Q: What does r²SCAN give for orthorhombic BaNiZr2N4 [Cmcm]?
A: The resistivity times mean free path along worst axis is 320 ×10⁻¹⁶ Ω m².